Calculated properties

crystal; space group; method; result
RhIrRu4Si2; #115; r²SCAN; "volume of the conventional unit cell 109.3 Å³; number of formula units Z 1"
Au2Li8S5; #87; r²SCAN; "volume of the conventional unit cell 501.6 Å³; number of formula units Z 2; volume per atom 16.72 Å³"
Al4Pt3La2Si2; #65; r²SCAN; "volume of the conventional unit cell 428.8 Å³; number of atoms in the cell 22"
Al4CuAu; #67; PBEsol; volume of the conventional unit cell (24 atoms) 385.6 Å³
Al2Ga3InAs2Sb4; #5; MACE-MPA-0 (machine-learned potential); "volume of the conventional unit cell 555.6 Å³; number of formula units Z 2; volume per atom 23.15 Å³"
Ni3Co8; #12; r²SCAN; volume of the conventional unit cell (22 atoms) 234.7 Å³
strontium hafnium selenide; #140; r²SCAN; volume of the conventional unit cell (Z = 4) 535.2 Å³
Lu2Si2O7; C2/m; PET-OMAD-S (machine-learned potential); "volume of the conventional unit cell 279.9 Å³; number of atoms in the cell 22"
hemimorphite (Zn4Si2O7(OH)2·H2O); -; revTPSS; volume of the conventional unit cell (40 atoms) 471.2 Å³
PdSr3Ba; #36; PET-MAD-S 1.6 (machine-learned potential); "volume of the conventional unit cell 951.5 Å³; number of formula units Z 4"
In3Mg2Li; #51; PBEsol; "volume of the conventional unit cell 257.8 Å³; number of atoms in the cell 12; volume per atom 21.48 Å³"
cadmium germanium diarsenide; #115; PET-OMAD-S (machine-learned potential); "volume of the conventional unit cell 100.7 Å³; number of formula units Z 1; volume per atom 25.18 Å³"
SnGeBi2Te5; R3m; r²SCAN+rVV10; volume of the conventional unit cell (hexagonal axes, 27 atoms) 889.9 Å³
Li3In; I4/mmm; HSE12s; volume of the conventional unit cell (Z = 2) 148.0 Å³
ordered ZnCl1.5Br0.5; #187; PBEsol; volume of the conventional unit cell (6 atoms) 146.4 Å³
Si3O7H2; #5; r²SCAN+rVV10; "volume of the conventional unit cell 554.9 Å³; number of formula units Z 4; volume per atom 11.56 Å³"
KO3Cl phase II; -; PBEsol; "volume of the conventional unit cell (hexagonal axes) 247.6 Å³; number of atoms in the cell 15"
V3Tc2F15; R32; r²SCAN+U; "volume of the conventional unit cell (hexagonal axes) 916.8 Å³; number of formula units Z 3"
Al4Mn3Si2; #139; r²SCAN; "volume of the conventional unit cell 226.6 Å³; number of formula units Z 2; volume per atom 12.59 Å³"
Ru2LaSi2N; #139; r²SCAN; "volume of the conventional unit cell 192.3 Å³; number of formula units Z 2"
NaBiTi2O6; Cmc21; r²SCAN+rVV10; volume of the conventional unit cell (Z = 4) 484.8 Å³
Ca4P2O; I4/mmm; PET-OMAD-S (machine-learned potential); "volume of the conventional unit cell 295.0 Å³; number of atoms in the cell 14"
ZnCuAg2; #12; PBEsol; volume of the conventional unit cell (Z = 2) 117.9 Å³
Cd3BeS4; #121; HSE06; "volume of the conventional unit cell 353.6 Å³; number of atoms in the cell 16"
CaBa2Na3P2Sb; #38; AM05; "volume of the conventional unit cell 503.2 Å³; number of formula units Z 2"
orthorhombic NiGe; Pnma; PBE; volume of the conventional unit cell (8 atoms) 109.6 Å³
Ag6CaBa2; #191; r²SCAN; "volume of the conventional unit cell 249.8 Å³; number of formula units Z 1"
Sn4AuPdMg2Ba4; #44; PET-OMat-S (machine-learned potential); "volume of the conventional unit cell 811.9 Å³; number of formula units Z 2"
lanthanum oxide bromide; #129; r²SCAN; volume of the conventional unit cell (6 atoms) 131.3 Å³
NaHf6O2(CN2)3F15; P-6m2; r²SCAN; "volume of the conventional unit cell 532.0 Å³; number of formula units Z 1"
CoNbSi; #216; r²SCAN; "volume of the conventional unit cell 175.6 Å³; number of atoms in the cell 12"
cadmium hafnate; #161; r²SCAN; "volume of the conventional unit cell (hexagonal axes) 383.1 Å³; number of atoms in the cell 30; volume per atom 12.77 Å³"